DFT results

With EAM (force field), we obtain for orthorhombic NiCo2Fe3 (Cmmm, no. 65) (remark: doubtful: it relaxed to a cell whose proportions differ from the given one's by over 8%) a volume of the conventional unit cell (Z = 2) of 137.1 Å³ and a volume per atom of 11.42 Å³. Calculations on LaTaO4 (Cmcm) with PBE yield a cell volume V of 350.9 Å³ and a number of formula units Z of 4. Calculations on V3WTi2C6 (C2/m) with r2SCAN yield a unit-cell volume of 229.2 Å³ and a number of atoms in the cell of 24. Calculations on CdAl4SbP3Se (Pm) with r2SCAN yield a volume of the conventional unit cell of 469.8 Å³ and a number of formula units Z of 2. With optB86b-vdW, we obtain for PbBi2O4 (Pcc2) a unit cell volume (56 atoms) of 1018 Å³. Calculations on tetragonal In3Ru (P4_2/mnm, no. 136) with PBEsol yield a conventional cell volume of 353.0 Å³, a number of atoms in the cell of 16 and a volume per atom of 22.06 Å³. Calculations on EuGaBO4 (P63) with r2SCAN yield a conventional cell volume of 168.4 Å³ and a number of atoms in the cell of 14. Calculations on ZrAuSn (P63mc) with PBEsol yield a unit cell volume of 121.6 Å³ and a number of formula units Z of 2. Calculations on AlB2-type CrB2 with PET-OMat-S (machine-learned potential) yield a conventional cell volume of 22.67 Å³ and a number of formula units Z of 1. Calculations on hexagonal CoSiN2 (P6_3/mmc, no. 194) with MACE-MPA-0 (machine-learned potential) yield a unit cell volume (8 atoms) of 77.75 Å³. With r2SCAN, we obtain for monoclinic Ag2SrGeS3Se (P2_1, no. 4) a unit cell volume of 375.1 Å³ and a number of atoms in the cell of 16. Calculations on triclinic SnPbCs (P1, no. 1) with r2SCAN yield a cell volume of 562.3 Å³ and a number of formula units Z of 4.